First-principles data

* tetragonal Al$_{2}$SeS$_{2}$ (I4$_{1}$md), p-type transport: r2SCAN + spin-orbit coupling S (300 K, doping 1e+18 cm⁻³) 701 uV/K, S (300 K, doping 1e+19 cm⁻³) 503 uV/K, S (300 K, doping 1e+20 cm⁻³) 306 uV/K, S (300 K, doping 1e+21 cm⁻³) 121 uV/K
* monoclinic KLiSiAs$_{2}$ (C2/m): r2SCAN + spin-orbit coupling valence-band spin splitting Δ$_{v}$ 0.00 meV, valence-band linear Rashba/Dresselhaus spin-splitting coefficient 0.00 eV Å, conduction-electron spin splitting 0.00 meV, spin-splitting parameter α of the conduction band 0.00 eV Å
* Ta$_{3}$I$_{7}$(110)/HfS$_{2}$(0001): r2SCAN+rVV10 work of separation 0.102 J/m2, smallest cross-interface atomic separation 3.37 angstrom, interfacial dipole -0.237 eV
* tetragonal TiTaNb$_{2}$Ge$_{2}$ (P4mm): HSE06 density of states N(E) averaged over approximately E$_{F}$ ± 0.4 eV 0.338 states/eV per atom